First-principles data

According to hybrid DFT (HSE06), Pb2Cu2ZnO2S2 [I4/mmm] has a unit cell volume (Z = 2) of 286.0 Å³.

At the DFT-PBEsol level, ZrRu2Sn [Fm-3m] shows a unit cell volume of 261.7 Å³ and a number of formula units Z of 4.

According to vdW-DF3-opt2, FeSi-type PtAl has a unit cell volume of 117.0 Å³ and a number of formula units Z of 4.

At the DFT-PBEsol level, monoclinic In6NSbP2As2 [Cm] shows a unit cell volume of 616.3 Å³, a number of atoms in the cell of 24 and a volume per atom of 25.68 Å³.

At the revTPSS level, orthorhombic copper iodide (CuI) [Cmcm] shows a unit cell volume (Z = 4) of 186.7 Å³ and a volume per atom of 23.34 Å³.

At the DFT (r2SCAN) level, orthorhombic CrNb2CN2 [Imm2] shows a unit cell volume of 124.4 Å³ and a number of atoms in the cell of 12.

According to r2SCAN+SOC, WSiAs [P4/nmm] has a unit cell volume of 92.49 Å³ and a number of formula units Z of 2.

At the PBE+D3(BJ) level, orthorhombic AlGa3N4 [Pmm2] shows a unit cell volume of 104.4 Å³ and a number of atoms in the cell of 8.